Calculated properties

When CuNiSrSi2 in #119 is calculated with r2SCAN meta-GGA, the g(E_F) is 0.52 per eV per atom. We ran r2SCAN meta-GGA on Cs4CmO5 in #79 and found that its magnitude of the Cm spin magnetic moment with spin-orbit coupling is 4.34 μB, its abs(m_spin) on O (SOC) is 0.23 μB and its total m_s (with SOC) is 3.83 μB per formula unit.